crystal	space group	theory	result
strontium hexagallate (SrGa12O19)	P6_3/mmc	G0W0@r²SCAN, before the exciton	theoretical fundamental gap from G0W0 without electron–hole interaction 4.83 eV
C2/m ZnV2O6(001) on Fd-3m Si(110), fit 2	-	r²SCAN+rVV10 with HSE06 band edges	valence band offset of ZnV2O6 with respect to Si -2.32 eV; conduction band offset of ZnV2O6 with respect to Si 0.146 eV